We ran r²SCAN+rVV10 on PuErI$_{6}$ (space group R$\bar{3}$) and found that its formation energy is -1.45 eV/atom. When HfTa5Ru6 (space group Cmmm) is calculated with DFT (r2SCAN), the interband ε2 (0.5 eV) is 93, the interband ε2 (0.75 eV) is 51, the interband ε2 (1 eV) is 33, the interband ε2 (1.25 eV) is 24, the interband ε2 (1.5 eV) is 21 and the interband ε2 (2 eV) is 20. We ran DFT (r2SCAN) on V$_{4}$Ba$_{2}$Te$_{3}$O$_{18}$ (space group C2/c) and found that its electron Frohlich coupling is 9.26 and its mean longitudinal polar phonon is 53 meV. When In$_{6}$Pd$_{4}$Y (space group I$\bar{4}$2m) is calculated with DFT (r2SCAN), the reflectance (450 nm) is 58 %, the reflectance (550 nm) is 59 %, the reflectance (633 nm) is 57 % and the reflectance (650 nm) is 57 %. When NbTaN (space group P4/nmm) is calculated with DFT (PBEsol), the bulk modulus is 274 GPa. When Al$_{4}$Ni$_{2}$HfY (space group Amm2) is calculated with DFT (r2SCAN), the states at the Fermi level is 0.26 per eV per atom. When Ag$_{3}$Sc (space group Pmmn) is calculated with DFT (r2SCAN), the shear modulus is 36.1 GPa, the Young's modulus is 96.6 GPa, the Poisson ratio is 0.34, the density is 8.46 g/cm³, the hydrostatic bulk modulus is 99.2 GPa and the universal anisotropy index is 0.36. When lead polonide (space group Fm$\bar{3}$m) is calculated with hybrid DFT (HSE06), the theoretical least direct gap is 0.68 eV, the theoretical band gap with spin-orbit coupling is 0.00 eV, the density is 9.43 g/cm³ and the energy above competing phases is -153 meV/atom. In experiments on PbPo (Fm-3m), the density is 9.6 g/cm³ (halite). We ran DFT (LDA) on TlGaMgSe$_{2}$Te$_{2}$ (space group C2) and found that its formation energy is -0.47 eV/atom. When Li2Al (space group Cmcm) is calculated with SevenNet-0 (machine-learned potential), the volume is 16.3 Å³/atom. We ran r²SCAN+rVV10 on the fcc Pd(111)/rhombohedral ZnTiO$_{3}$(10$\bar{1}$4) interface and found that its shortest distance across is 2.00 Å and its interface dipole is -0.17 eV. When C16H20CoO10 (space group P-1) is calculated with r²SCAN+rVV10 and HSE06, the static dielectric constant is 4.4. We ran r²SCAN+rVV10 on C13H9AgN4O3 (space group Cc) and found that its shear modulus is 7.6 GPa, its Young's modulus is 20.1 GPa, its Poisson ratio is 0.31, its density is 2.14 g/cm³, its hydrostatic bulk modulus is 16.4 GPa and its universal anisotropy index is 4.5. We ran DFT (r2SCAN) on TlSr$_{3}$Li$_{2}$ (space group P$\bar{3}$m1) and found that its states at the Fermi level per eV per atom of its element (Sr 4d) is 0.78, its states at the Fermi level per eV per atom of its element (Tl 6s) is 0.020 and its states at the Fermi level per eV per atom of its element (Tl 6p) is 0.92. We ran r²SCAN+rVV10 shifted to the HSE06 gap on TiTeO$_{3}$F$_{2}$ (space group P2$_{1}$/m) and found that its refractive index at 589 nm (perpendicular to the ab plane) is 1.92, its refractive index at 589 nm (along a) is 2.10 and its refractive index at 589 nm (along b) is 2.16. When Ti$_{54}$Ni$_{46}$ metallic glass (at.%) is calculated with DFT (r2SCAN) (remark: a learned potential made the glass; some cells are partly ordered), the density is 6.35 g/cm³. When InNaRb$_{2}$F$_{6}$ (space group Fm$\bar{3}$m) is calculated with r²SCAN shifted to the HSE06 gap, the onset of direct absorption at 10 per μm is 8.40 eV, the direct absorption at 589 nm is 0.00 per μm and the efficiency of an ideal solar cell 0.5 μm thick by direct absorption is 0.0 %. When Cr$_{3}$ScMg$_{2}$Se$_{8}$ (space group R$\bar{3}$m) is calculated with DFT (r2SCAN), the gap slope with pressure is 12.2 meV/GPa, the theoretical gap slope with log volume is -0.83 eV, the theoretical least direct gap slope with log volume is -1.34 eV, the log moment slope with log volume is 0.44 and the hydrostatic bulk modulus is 68.1 GPa. When Co$_{2}$CaSi$_{2}$ (space group I4/mmm) (-1.2% biaxial strain in the (001) plane) is calculated with hybrid DFT (HSE06), the lowest optical phonon at the zone centre (negative if imaginary) is 223.2 cm⁻¹. When C$_{14}$H$_{14}$Cl$_{2}$ZnN$_{2}$O (space group P$\bar{1}$) (on the lattice of C14H14Cl2HgN2O) is calculated with HSE06+D3, the theoretical band gap is 2.90 eV. We ran r²SCAN+U on monoclinic Bi1 Ca1 Mn1 O5 (space group P21/c) and found that its effective density of valence states at 300 K is 1.6e+20 per cm³, its distance to the next valence band of its spin is 0.01 eV and its distance to the valence top of the other spin is 1.02 eV. When SnInO$_{2}$ (space group R$\bar{3}$m) is calculated with DFT (r2SCAN), the reflectance (450 nm) is 45 %, the reflectance (550 nm) is 62 %, the reflectance (633 nm) is 66 % and the reflectance (650 nm) is 66 %. When AuSeO$_{3}$ (space group P$\bar{1}$) is calculated with hybrid DFT (HSE06), the theoretical least direct gap is 1.69 eV, the theoretical band gap with spin-orbit coupling is 1.30 eV and the theoretical least direct gap with spin-orbit coupling is 1.64 eV. When AlZnON (space group Pca2$_{1}$) is calculated with DFT (r2SCAN), the formation energy is -1.69 eV/atom.